Calculated properties

We ran r2SCAN on SnSc2La2SiO (C2/m, No. 12) and found that its bulk modulus is 77 GPa. We ran r2SCAN on Sr2ZnZrS5 (Cmc21) and found that its bulk modulus is 52 GPa. When C14 Co2Mg is calculated with r2SCAN, the bulk modulus is 123 GPa. When Hf2ZrTi3Sn3 (Amm2) is calculated with MACE-MPA-0 (machine-learned potential), the bulk modulus is 118 GPa.